Calculated properties

Zn2Ti3O8 (P6_3mc) | r2SCAN | distance to the convex hull 42 meV/atom | energy of cohesion 5.84 eV atom⁻¹ | density 4.72 g/cc; vs measured: ZnTi1.5O4 (alloy, spinel, Fd-3m): density = 4.52 g/cm³ (X-ray density)
LaO2 (P-1) | r2SCAN | distance to the convex hull 70 meV/atom | energy of cohesion 6.28 eV atom⁻¹ | density 5.77 g/cc
LiBaInSb2 (I-4m2) | r²SCAN+rVV10 | distance to the convex hull 0.0 meV/atom | energy of cohesion 3.25 eV atom⁻¹ | density 5.61 g/cc | energy of formation including the spin-orbit interaction -0.831 eV atom⁻¹
Na2Tl3Br5 (C2/m) | r²SCAN+rVV10 | distance to the convex hull 33 meV/atom | energy of cohesion 2.93 eV atom⁻¹ | density 5.59 g/cc | energy of formation including the spin-orbit interaction -1.208 eV atom⁻¹
LaBi2TaO7 (Imma) | r2SCAN | distance to the convex hull 80 meV/atom | energy of cohesion 5.73 eV atom⁻¹ | density 8.57 g/cc | energy of formation including the spin-orbit interaction -2.329 eV atom⁻¹
K2LiNp2S6 (C2/m) | r²SCAN+rVV10 | distance to the convex hull 77 meV/atom | energy of cohesion 4.50 eV atom⁻¹ | density 4.20 g/cc | energy of formation including the spin-orbit interaction -1.627 eV atom⁻¹
C5H3NO3S (Pna2_1) | r²SCAN+rVV10 | distance to the convex hull 523 meV/atom | energy of cohesion 4.88 eV atom⁻¹ | density 1.78 g/cc
cubic barium titanium oxide (Pm-3m) | r2SCAN | distance to the convex hull 9 meV/atom | energy of cohesion 6.45 eV atom⁻¹ | density 6.08 g/cc; vs measured: density = 6.02 g/cm³ (cubic)
Li6Co2OF11 (P1) | r²SCAN+U | distance to the convex hull 90 meV/atom | density 3.19 g/cc
Rb3AcBr6 (P2_1/c) | r²SCAN+rVV10 | distance to the convex hull 60 meV/atom | energy of cohesion 3.64 eV atom⁻¹ | density 3.92 g/cc | energy of formation including the spin-orbit interaction -2.114 eV atom⁻¹
LaWBO6 (P2_1) | r2SCAN | distance to the convex hull 3 meV/atom | energy of cohesion 6.81 eV atom⁻¹ | density 6.18 g/cc | energy of formation including the spin-orbit interaction -2.905 eV atom⁻¹
LiAgCu2Br4 (I-42m) | r²SCAN+rVV10 | distance to the convex hull 57 meV/atom | energy of cohesion 3.04 eV atom⁻¹ | density 4.79 g/cc
manganese metastannate (C2/c) | r²SCAN+U | distance to the convex hull 77 meV/atom | density 5.56 g/cc | energy of formation including the spin-orbit interaction -1.901 eV atom⁻¹
weberite-type Gd3TaO7 (C222_1) | r2SCAN | distance to the convex hull 0.0 meV/atom | energy of cohesion 7.26 eV atom⁻¹ | density 8.37 g/cc | energy of formation including the spin-orbit interaction -3.630 eV atom⁻¹
CsK2CuO2 (I4/mmm) | r2SCAN | distance to the convex hull 14 meV/atom | energy of cohesion 3.17 eV atom⁻¹ | density 3.79 g/cc
RbPuSnBr6 (P1) | r²SCAN+rVV10 | distance to the convex hull 37 meV/atom | energy of cohesion 3.45 eV atom⁻¹ | density 5.05 g/cc | energy of formation including the spin-orbit interaction -1.556 eV atom⁻¹